Calculated properties

* Hf4AlPb (I422): LDA (remark: doubtful) ΔE_mix vs. I4/mcm Hf2Pb and I4/mcm Hf2Al -10.35 meV/atom